Ni2CdZnSe4 (space group I-42m) | r²SCAN | volume per atom 21.8 Å³ per atom
Sr2SeBr2, tellurium-on-bromine substitution (Te_Br) in a sheet, 1 of 14 replaced | GGA-PBEsol | ΔE_sub 3.35 eV
Al4PtAcSi2 (space group P4/mmm, #123) | r²SCAN | Ac 6d projected DOS at the Fermi level (states/eV per Ac atom) 0.31 | Ac 5f projected DOS at the Fermi level (states/eV per Ac atom) 0.16 | Pt 5d projected DOS at the Fermi level (states/eV per Pt atom) 0.058 | Al 3p projected DOS at the Fermi level (states/eV per Al atom) 0.14 | Si 3p projected DOS at the Fermi level (states/eV per Si atom) 0.21
Pt2Nd2O7 (space group Fd-3m, #227) | r²SCAN | static dielectric constant κ 15.4
RuCoBa2O6 (space group C2/m, #12) | r²SCAN+U | elastic constant C11 226 GPa | elastic constant C12 77.6 GPa | elastic constant C13 75.4 GPa | elastic constant C22 199 GPa | elastic constant C23 64.5 GPa | elastic constant C33 255 GPa
ZnCaSi3O8 (space group P-1, #2) | r²SCAN | mean Bader atomic volume of calcium 12.5 Å³ | mean Bader atomic volume of zinc 11.3 Å³ | mean Bader atomic volume of silicon 2.8 Å³ | mean Bader atomic volume of oxygen 17.1 Å³
BeHgTe2 (space group Pna21, #33) | r²SCAN+rVV10 | Te rms displacement from equilibrium along a, ⟨u_a²⟩^(1/2), at 298 K 0.110 angstrom | b-axis RMS displacement of Te at 298 K 0.107 angstrom | 298 K rms displacement ⟨u_c²⟩^(1/2) of tellurium atoms 0.104 angstrom
InLi3P2 (space group I-42d, #122) | r²SCAN | magnetic moment per atom 0.00 Bohr magnetons per atom
tetragonal ZnGeP2(101) covered by tetragonal ZnSnP2(101) | r²SCAN+rVV10 | work of separation W_sep 2.11 J/m² | min. cross-interface atomic distance 2.32 angstrom
PuHg3S2Cl6 (space group C2/m, #12) | r²SCAN+rVV10 shifted to the HSE06 gap | refractive index extrapolated to infinite wavelength 2.15 | ε∞ 4.61 | 589 nm refractive index 2.27 | zero-frequency electronic birefringence Δn(0) 0.282 | birefringence value (Δn) at λ = 589 nm 0.313 | threshold energy for direct absorption of 1 per micrometer 2.48 eV
Hf3Ge2 (space group P4/mbm, #127), tungsten-on-hafnium substitution (W_Hf) (6-fold site), 1 of 18 replaced | HSE | electronic DOS in a window of about ±0.4 eV centered on the Fermi energy 0.450 states/eV per atom
GeSe2 (space group I-42d, #122), +1.6% equibiaxial strain in (001) | DD-r²SCANH | calculated direct gap Eg,dir 3.179 eV; vs observed: unstrained GeSe2 (P21/c): band gap = 2.5 eV (crystalline)
CuYSe2 (space group C2/m, #12), hole trapped by its own lattice distortion | r²SCAN (remark: no self-trapped carrier was found) | self-trapping energy 0.00 eV
triclinic HfZrO4(101) [baddeleyite (-101)] covered by cubic CaO(100) | r²SCAN+rVV10 | ideal work of separation 1.56 J/m² | smallest cross-interface atomic separation 2.07 angstrom | interfacial dipole shift -2.02 eV
Pd2ThSi2 (space group I4/mmm, #139) | r²SCAN | phonon free energy at 50 K 33 meV per atom | phonon free energy at 100 K 28 meV per atom | phonon free energy at 200 K 9 meV per atom | phonon free energy at 298 K -21 meV per atom | phonon free energy at 600 K -157 meV per atom | phonon free energy at 1000 K -395 meV per atom
Nb4B (space group Pmmn, #59) | r²SCAN | mass density 8.27 g cm⁻³ | ΔE vs. competing phases 24 meV per atom | E_coh 6.72 eV/atom | density of states at the Fermi level 0.90 per eV per atom